First-principles data

GeLiP (R3m) / GGA-PBEsol / E<sub>f</sub>: -0.33 eV per atom
intermetallic Y<sub>3</sub>Cu<sub>2</sub> (Cmmm) / r²SCAN / E<sub>f</sub>: -0.18 eV per atom
chromium neptunium chloride (CrNp<sub>2</sub>Cl<sub>8</sub>) (C2/m) / r2SCAN+U+rVV10 / E<sub>f</sub>: -2.09 eV per atom
sodium cadmium zinc phosphide (NaCd<sub>2</sub>Zn<sub>2</sub>P<sub>3</sub>) (R-3m) / r²SCAN / E<sub>f</sub>: -0.34 eV per atom
AlCu<sub>2</sub>Mn Heusler alloy / HSEsol / E<sub>f</sub>: -0.22 eV per atom
AsBaCsS<sub>4</sub> (Pnma) / r²SCAN / E<sub>f</sub>: -1.26 eV per atom
CaGe2Ir2 (I4/mmm) / HSE / E<sub>f</sub>: -0.53 eV per atom
FeTaTeSe2 (Pm) / HSE06+D3(BJ) (remark: not the ground state) / E<sub>f</sub>: -0.59 eV per atom
Ba<sub>3</sub>F<sub>8</sub>O<sub>6</sub>SrW<sub>2</sub> (P1) / r²SCAN / E<sub>f</sub>: -3.46 eV per atom
intermetallic Co<sub>4</sub>Ni<sub>15</sub>Ga (P4/mmm) / r²SCAN / E<sub>f</sub>: -0.04 eV per atom
cubic perovskite CaO<sub>3</sub>Zr / r2SCAN0 / E<sub>f</sub>: -3.45 eV per atom; vs experimental value: CaO3Zr (Pnma): formation enthalpy -1766.9 kJ/mol (298 K)
Ba<sub>5</sub>In<sub>4</sub>S<sub>7</sub>Te<sub>4</sub> (Imm2) / B3LYP / E<sub>f</sub>: -1.55 eV per atom